First-principles data

TlErS₂ in No. 166; r2SCAN+rVV10 and r2SCAN; Raman shift of the strongest line 283 cm-1; average ion-clamped dielectric constant 6.69
Sr₂LaNbN₄ in No. 31; r2SCAN; Raman shift of the strongest line 380 cm-1; % of total integrated Raman intensity in the dominant peak 11; scattering efficiency of the strongest Raman line 210 ×10⁻⁹ per cm per sr; combined scattering efficiency of all Raman-active modes 2000 ×10⁻⁹ per cm per sr; average ion-clamped dielectric constant 5.54